Compound, Space group, Theory, Reflectance (450 nm) [%], Reflectance (550 nm) [%], Reflectance (633 nm) [%], Reflectance (650 nm) [%]
AuGe₂Te₂, C2/c, r²SCAN+rVV10, 52, 51, 49, 49
ZrNbTe₄, C2/m, r²SCAN+rVV10, 30, 32, 36, 37
Au₃Sn₂Ge, Cmc2₁, r2SCAN, 70, 70, 69, 69
Zr₃TiNb₃N₈, R3̄m, r2SCAN, 23, 61, 76, 77